formula  symmetry  functional  cell volume [Å³]  number of atoms in the cell
HfNb2CN2  P3m1  optB88-vdW  67.70  6
SrCd2Sb2  P-3m1  PBEsol  148.7  5